rhombohedral Zn4PbS2Se3 in R3m by HISS (remark: without LO-TO splitting) => highest zone-center phonon frequency 340 cm⁻¹